Simulation summary

Calculations on rhombohedral CrVO3 (R32, rhombohedral) (start: r²SCAN) with DFT (r2SCAN) yield a band gap of the r2SCAN run from which G0W0 starts of 0.49 eV.
With DFT (r2SCAN), we obtain for rhombohedral TiVMo2O6 (R3, rhombohedral) (start: r²SCAN) a band gap of the r2SCAN run from which G0W0 starts of 0.91 eV.